Q: What does r2SCAN give for Nb₃MnIr₄ (Pmma)?
A: The nearest-neighbour bond length d(Nb–Ir) is 2.71 angstrom and the nearest-neighbour bond length d(Mn–Ir) is 2.73 angstrom.

Task: estimate the r2SCAN result for RaZnH₄ (Pnma).
Answer: nearest-neighbour bond length d(Zn–H) 1.63 angstrom and nearest-neighbour bond length d(Ra–H) 2.81 angstrom

Task: estimate the r2SCAN+U+rVV10 result for K₂FeBr₄ (P1̄).
Answer: nearest-neighbour bond length d(Fe–Br) 2.44 angstrom and nearest-neighbour bond length d(K–Br) 3.27 angstrom

Task: estimate the r2SCAN+rVV10 result for C₁₀H₆O₂S₂ (P2₁/c).
Answer: nearest-neighbour bond length d(C–H) 1.08 angstrom, nearest-neighbour bond length d(C–O) 1.23 angstrom, C–C nearest-neighbor distance 1.38 angstrom and nearest-neighbour bond length d(C–S) 1.70 angstrom

Task: estimate the r2SCAN+rVV10 result for Cs3SmEr2S6 (C2/m).
Answer: nearest-neighbour bond length d(Er–S) 2.74 angstrom, nearest-neighbour bond length d(Sm–S) 2.81 angstrom and nearest-neighbour bond length d(Cs–S) 3.42 angstrom

Task: estimate the r2SCAN+rVV10 result for Hg₂IrF₆ (P4₂/mnm).
Answer: nearest-neighbour bond length d(Ir–F) 1.90 angstrom and nearest-neighbour bond length d(Hg–F) 2.37 angstrom

Task: estimate the r2SCAN+rVV10 result for Ba₂PdSb₂ (C2/m).
Answer: nearest-neighbour bond length d(Pd–Sb) 2.63 angstrom, nearest-neighbour bond length d(Ba–Pd) 3.51 angstrom and nearest-neighbour bond length d(Ba–Sb) 3.54 angstrom

Q: What does r2SCAN give for BaVS₃ (Cc)?
A: The nearest-neighbour bond length d(V–S) is 2.14 angstrom and the nearest-neighbour bond length d(Ba–S) is 3.23 angstrom.

Q: What does r2SCAN give for K₃Na₃ZnF₈ (R3̄m)?
A: The nearest-neighbour bond length d(Zn–F) is 2.06 angstrom, the nearest-neighbour bond length d(Na–F) is 2.32 angstrom and the nearest-neighbour bond length d(K–F) is 2.59 angstrom.

Q: What does r2SCAN give for YPtSn₂ (P4/nmm)?
A: The nearest-neighbour bond length d(Pt–Sn) is 2.63 angstrom and the nearest-neighbour bond length d(Y–Sn) is 3.00 angstrom.

Q: What does r2SCAN give for Ba₃Sr₂Mg₂ (R3̄m)?
A: The nearest-neighbour bond length d(Ba–Mg) is 3.62 angstrom and the nearest-neighbour bond length d(Sr–Mg) is 3.73 angstrom.

Q: What does r2SCAN give for Hf₃O₃N₂ (Cm)?
A: The nearest-neighbour bond length d(Hf–O) is 2.02 angstrom and the nearest-neighbour bond length d(Hf–N) is 2.03 angstrom.

Task: estimate the r2SCAN+U result for Ba₂UPuO₆ (I4/m).
Answer: nearest-neighbour bond length d(U–O) 2.16 angstrom, nearest-neighbour bond length d(Pu–O) 2.30 angstrom and nearest-neighbour bond length d(Ba–O) 2.79 angstrom

Task: estimate the r2SCAN result for Ta2NbW3 (Cmmm).
Answer: nearest-neighbour bond length d(Nb–W) 2.79 angstrom and nearest-neighbour bond length d(Ta–W) 2.79 angstrom

Q: What does r2SCAN give for Ca₂La₂Y (P3̄m1)?
A: The nearest-neighbour bond length d(La–Y) is 3.69 angstrom and the Ca–Ca nearest-neighbor distance is 3.80 angstrom.

Q: What does r2SCAN give for TlSbO₄ (Cmmm)?
A: The nearest-neighbour bond length d(Sb–O) is 1.95 angstrom and the nearest-neighbour bond length d(Tl–O) is 2.18 angstrom.

Task: estimate the r2SCAN+rVV10 result for C₄H₈Li₂N₈O₁₀ (P1̄).
Answer: nearest-neighbour bond length d(O–H) 0.97 angstrom, nearest-neighbour bond length d(O–N) 1.25 angstrom, nearest-neighbour bond length d(C–N) 1.31 angstrom, N–N nearest-neighbor distance 1.32 angstrom and nearest-neighbour bond length d(Li–O) 1.95 angstrom

Task: estimate the r2SCAN+U result for Mg₃FeO₄ (P2₁/m).
Answer: nearest-neighbour bond length d(Fe–O) 2.05 angstrom and nearest-neighbour bond length d(Mg–O) 2.09 angstrom

Task: estimate the r2SCAN result for Y₃Co₃Ni (Cmcm).
Answer: Co–Co nearest-neighbor distance 2.30 angstrom, nearest-neighbour bond length d(Co–Ni) 2.45 angstrom and nearest-neighbour bond length d(Y–Co) 2.85 angstrom

Task: estimate the r2SCAN+U result for CuPd₃O₆ (P1).
Answer: nearest-neighbour bond length d(Cu–O) 1.89 angstrom and nearest-neighbour bond length d(Pd–O) 1.97 angstrom

Q: What does r2SCAN give for CuAgAu (C2/m)?
A: The Cu–Cu nearest-neighbor distance is 2.55 angstrom, the nearest-neighbour bond length d(Cu–Au) is 2.66 angstrom and the nearest-neighbour bond length d(Cu–Ag) is 2.73 angstrom.

Q: What does r2SCAN give for B2 HfCo?
A: The nearest-neighbour bond length d(Hf–Co) is 2.74 angstrom.

Task: estimate the r2SCAN+rVV10 result for NpSnCl5 (P21/m).
Answer: nearest-neighbour bond length d(Np–Cl) 2.67 angstrom and nearest-neighbour bond length d(Sn–Cl) 2.68 angstrom

Task: estimate the r2SCAN result for MgAg₂Au₅ (I4/mmm).
Answer: Ag–Ag nearest-neighbor distance 2.89 angstrom, Au–Au nearest-neighbor distance 2.89 angstrom and nearest-neighbour bond length d(Mg–Au) 2.89 angstrom